{"formula": "Pb2HfTiO6", "sg": "R3m, #160", "xc": "MACE-MPA-0 (machine-learned potential)", "conventional cell volume (hexagonal axes) [Å³]": 411.9, "number of atoms in the cell": 30, "volume per atom [Å³]": 13.73}
{"formula": "ScInGa2O6", "sg": "R3", "xc": "MACE-MPA-0 (machine-learned potential)", "volume of the unit cell (hexagonal axes) [Å³]": 336.2, "number of atoms in the cell": 30}
{"formula": "Cr3Si-type Mo3Pt", "xc": "DFT (r2SCAN)", "volume of the conventional unit cell [Å³]": 123.8, "number of formula units Z": 2, "volume per atom [Å³]": 15.48}
{"formula": "In4P3Bi", "sg": "P-43m, #215", "xc": "AM05", "unit-cell volume (8 atoms) [Å³]": 226.9}
{"formula": "Ba2PbGeO6", "sg": "P4/mmm, #123", "xc": "DFT (PBEsol)", "unit cell volume (Z = 1) [Å³]": 139.5, "volume per atom [Å³]": 13.95}
{"formula": "TiAu4", "sg": "I4/mmm, #139", "xc": "hybrid DFT (HSE06)", "remark": "doubtful: it relaxed to a cell whose proportions differ from the given one's by over 8%", "unit cell volume (Z = 2) [Å³]": 185.1}
{"formula": "Ca2CoPtN2", "sg": "Pmmm, #47", "xc": "DFT (PBEsol)", "volume of the unit cell [Å³]": 91.46, "number of formula units Z": 1}
{"formula": "CaLa2Ni2", "sg": "Cmmm, #65", "xc": "r2SCAN+rVV10", "unit cell volume [Å³]": 262.0, "number of atoms in the cell": 10}